Computed values

Within r2SCAN+rVV10, KPtCl6 in C2/c, monoclinic is found to have a site moments (Pt) of 0.15 μB.
Within r²SCAN, CaUP2 in R-3m, rhombohedral is found to have a volume of 24 Å³ per atom.
Within r2SCAN+rVV10, 1T-cobalt ditelluride is found to have an interband ε2 (3 eV) of 8.4 and an interband ε2 (5 eV) of 6.8.
Sc3Rh4As4 in Immm, orthorhombic was studied in r²SCAN, where its interband ε2 (0.5 eV) equals 36, its interband ε2 (0.75 eV) equals 25, its interband ε2 (1 eV) equals 22, its interband ε2 (1.25 eV) equals 20, its interband ε2 (1.5 eV) equals 17 and its interband ε2 (2 eV) equals 22.
Within r2SCAN+rVV10 shifted to the HSE06 gap, LiInSe2 in Pna21 is found to have a theoretical onset above band gap of 0.04 eV, an onset of direct absorption at 10 per μm of 3.42 eV, a direct absorption at 589 nm of 0.00 per μm and an efficiency of an ideal solar cell 0.5 μm thick by direct absorption of 8.8 %.
KLi2PS4 in I-42m, tetragonal was studied in r²SCAN, where its lowest optical phonon at the zone centre (negative if imaginary) equals 87.61 cm⁻¹, its mean electronic relative permittivity equals 3.838, its long-wavelength refractive index (mean over directions) equals 1.959 and its birefringence (extraordinary less ordinary index) equals 0.003.
Within r2SCAN+rVV10, KDy(C2O4)(SO4)·H2O in P2_1/c, monoclinic (remark: 4f levels left out) is found to have an energy above hull of 14 meV/atom and a density of 3.68 g/cm³.
Within r²SCAN, Ca2Cd2As3 in C2/m, monoclinic is found to have an energy above hull of 23 meV/atom, a cohesive energy of 3.01 eV/atom and a density of 5.19 g/cm³.
MgBeC in P4/nmm (temperature: 300) was studied in Boltzmann equation in r2SCAN+rVV10, where its mean lattice thermal conductivity in r2SCAN with dispersion forces at 300 K equals 13.8 W/(m K), its lattice thermal conductivity in its worst direction at 300 K by the Boltzmann equation in r2SCAN equals 11.26 W/(m K), its ratio of the best direction's lattice thermal conductivity to the worst's at 300 K by the Boltzmann equation in r2SCAN equals 1.34, its mean width of the phonons, as a share of their frequency, at 300 K by the Boltzmann equation in r2SCAN equals 1.44 % and its share of the lattice thermal conductivity that is tunnelling between modes at 300 K by the Boltzmann equation in r2SCAN equals 3.04 %.
SnSi7C2Ge6 in R3m, rhombohedral was studied in PET-OMat-S (machine-learned potential), where its formation energy equals 0.2 eV per atom.
Within r²SCAN, SrLaPd4Si4 in P4/mmm, tetragonal is found to have a reflectance (450 nm) of 34 %, a reflectance (550 nm) of 47 %, a reflectance (633 nm) of 61 % and a reflectance (650 nm) of 62 %.
Within r²SCAN, HfNbAl6 in P4/mmm, tetragonal is found to have a states at the Fermi level of 0.22 per eV per atom.
Within a dielectric-dependent hybrid+SOC, the β-Ga2O3/β-(Al0.125Ga0.875)2O3 heterojunction (substrate: β-Ga2O3(010)) is found to have an electron barrier from the first layer into the second of 0.221 eV, a theoretical first layer's gap of 5.041 eV and a theoretical second layer's gap of 5.240 eV.
Substitutional F on the Te site in Zn5TeSe4 in I-4m2, tetragonal (in the growth limit that most favours this defect) was studied in r2SCAN with HSE06 band edges, where its formation energy with Fermi level in mid gap equals 0.88 eV.
Within r²SCAN, tungsten triselenide in C2/m, monoclinic (remark: doubtful: it includes the strain energy of another functional's geometry) is found to have a formation energy of -0.1 eV per atom.
amorphous 40.4ZrO2–29.5HfO2–20.8TiO2–9.3La2O3 (mol%) was studied in r2SCAN+rVV10 (remark: a learned potential made the glass), where its electronic dielectric constant equals 4.68 and its static dielectric constant equals 25.3.
Rb6ZnCl8 in R-3, rhombohedral was studied in r2SCAN+rVV10 shifted to the HSE06 gap, where its refractive index at long wavelengths equals 1.62, its electronic permittivity equals 2.63, its refractive index at 589 nm equals 1.64, its birefringence at long wavelengths equals 0.003, its birefringence at 589 nm equals 0.004 and its Abbe number equals 47.
Within r²SCAN, W2RhB2 in Immm, orthorhombic is found to have a volume of 11 Å³ per atom.
SrLi2Al3 in P6/mmm, hexagonal was studied in r²SCAN, where its theoretical band gap equals 0.0 eV.
Within r²SCAN, bismuth sesquioxide in P2_1/c, monoclinic (T/K = 300) is found to have a lattice thermal conductivity of 0.97 W/(m K), an isotopically pure lattice thermal conductivity of 0.97 W/(m K), a lattice thermal conductivity in 100 nm grains of 0.88 W/(m K), a lattice thermal diffusivity of 0.46 mm²/s, an isochoric heat capacity of 2.09 MJ/(m³ K) and a heat capacity weighted anharmonic linewidth percent of frequency of 5.7.
Within r2SCAN+U, SrMgCoF6 in P-31c (at 300 K) is found to have a lattice thermal conductivity within one 100 nm grain (a) of 3.3 W/(m K), a lattice thermal conductivity within one 100 nm grain (b) of 3.3 W/(m K) and a lattice thermal conductivity within one 100 nm grain (c) of 2.7 W/(m K).
HfTi3C2N2 in Pmmm, orthorhombic (+0.5% (001) biaxial strain) was studied in MACE-MPA-0 (machine-learned potential), where its energy relative to the unstrained cell equals 0.976 meV/atom and its mean in-plane stress, positive in tension equals 2.959 GPa.
Within r2SCAN+U, YNiO(BO3) in P1, triclinic is found to have a density of 4.72 g/cm³ and an energy above competing phases of 102 meV/atom.
Within r²SCAN, trimagnesium dibismuthide in I-42d, tetragonal is found to have a formation energy of -0.3 eV per atom. When Mg3Bi2 (P-3m1) is measured, the formation enthalpy is -36.5 kcal/mol.
AgSi2As3 in Cc (no spin) was studied in r2SCAN+rVV10, where its formation energy equals 0.0 eV per atom.
bismuth(III) oxychloride in P4/ncc, tetragonal (scheme: MBD-FI, parts: layers) was studied in HSE06+MBD-FI (on r2SCAN+rVV10's structures), where its exfoliation energy in HSE06+MBD-FI equals 6.0 meV/Å².
Within r²SCAN, CaAgAu in C2/m, monoclinic is found to have an elastic constant (C44) of 22.5 GPa, an elastic constant (C55) of 25.1 GPa, an elastic constant (C66) of 15.9 GPa, an elastic constant (C15) of 7.4 GPa, an elastic constant (C25) of 20.8 GPa and an elastic constant (C35) of -0.7 GPa.
A K self-interstitial in beta-salt of tartar was studied in r2SCAN with HSE06 band edges (remark: further charges may be stable), where its transition level above valence band (+1/0) equals 4.83 eV.
Ba2MgUSe5 in Cmc2_1, orthorhombic was studied in r2SCAN+rVV10, where its net magnetic moment equals 0.0 μB per atom.
The (010) surface of K3Os(SO2)(CN)4·H2O in P-1 (ending in H over OH (out of ONH), N (out of ONH) and KC) was studied in r2SCAN+rVV10, where its tensile surface stress averaged over directions equals 0.2 N/m.
UNpNiOs in F-43m was studied in r²SCAN, where its states at the Fermi level per eV per atom of its element (U 6d) equals 0.17, its states at the Fermi level per eV per atom of its element (U 5f) equals 0.68, its states at the Fermi level per eV per atom of its element (Np 6d) equals 0.11, its states at the Fermi level per eV per atom of its element (Np 5f) equals 1.04, its states at the Fermi level per eV per atom of its element (Ni 3d) equals 0.21 and its states at the Fermi level per eV per atom of its element (Os 5d) equals 0.30.
LaPtZn in Pnma, orthorhombic was studied in r²SCAN, where its states at the Fermi level equals 0.67 per eV per atom.